DFT results

crystal & space group & case & method & result \\
\hline
C$_2$H$_6$B$_2$F$_2$ & #2 & (100)-oriented surface & r2SCAN+D4 & surface formation energy 0.07 J/m^2 \\
Zn(BF$_4$)$_2$ & #15 & - & r2SCAN+rVV10 & effective hole mass along a direction 14° from the a axis 5.7 mₑ; hole eff. mass (14° from ab-plane normal) 14 mₑ; hole effective mass along b 14 mₑ \\
CrPS3 & Pnma & - & r2SCAN+rVV10 & bulk modulus 29 GPa \\
ZnAlPS & #160 & (Al_Zn + Zn_Al) defect complex, charge: 0 & r²SCAN & ΔE for site exchange of a nearby atom pair 0.54 eV \\
potassium uranium plutonium nitride K$_2$UPuN$_4$ & #10 & - & r²SCAN & computed bandgap energy 0.84 eV \\
calcium silicide CaSi & #19 & - & r²SCAN & hole effective mass along b 0.74 mₑ; hole mass along the a-axis 0.86 mₑ; hole effective mass along the c axis 1.1 mₑ \\
intermetallic SrCaZnBi$_2$ & #36 & holes in the valence band & HSE06 + spin-orbit coupling & (PF/τ)_max (300 K) 1.7 ×10¹⁰ W/(m K² s); (PF/τ)_max (600 K) 5.8 ×10¹⁰ W/(m K² s); (PF/τ)_max (900 K) 11 ×10¹⁰ W/(m K² s) \\
intermetallic ScRuAl$_2$ & #11 & - & r²SCAN & 44 component of the elastic stiffness tensor in Voigt notation 54.2 GPa; 55 component of the elastic stiffness tensor in Voigt notation 45.9 GPa; 66 component of the elastic stiffness tensor in Voigt notation 79.9 GPa; 15 component of the elastic stiffness tensor in Voigt notation 1.0 GPa; 25 component of the elastic stiffness tensor in Voigt notation 11.3 GPa; 35 component of the elastic stiffness tensor in Voigt notation -8.8 GPa \\
niobium nitride NbN & #109 & -1.2% isotropic strain within the (001) plane & r²SCAN & computed lowest direct band-gap energy E$_{dir}$ 0.955 eV \\
CaCuSb & P63/mmc & Nd on Ca's site, in the growth that favours it most & r2SCAN with HSE06 band edges & ΔH$_f$ (E$_F$ = E$_{VBM}$ + E$_g$/2) 0.88 eV \\
ordered Zn$_{0.5}$Hg$_{0.5}$Se & #156 & - & Stillinger-Weber (force field) & lowest ω$_{opt}$(Γ) (< 0 if imaginary) 34.90 1/cm \\
ordered ZnSe$_{0.5}$Te$_{0.5}$ & #8 & - & GGA-PBEsol & bulk modulus 56 GPa \\
CrB-type ScGa & - & (010)-oriented surface, top layer Sc, then Ga & r²SCAN & mean of the two principal surface stresses (tension positive) 0.8 N/m \\
zinc gallium bismuth oxide Zn$_2$GaBiO$_6$ & #146 & - & r²SCAN & lowest ω$_{opt}$(Γ) (< 0 if imaginary) 108.7 1/cm \\
PbGeP$_2$ & #122 & - & DFT-LDA & lowest ω$_{opt}$(Γ) (< 0 if imaginary) 51.19 1/cm \\
A15 Nb$_3$Au & - & -3.6% (001) biaxial strain, out-of-plane dimension fixed & GGA-PBEsol & electronic DOS in a window of about ±0.2 eV centered on the Fermi energy 1.308 states/eV per atom; energy relative to the unstrained structure 76.15 meV atom⁻¹; ⟨σ$_∥$⟩ (tension positive) -21.53 GPa \\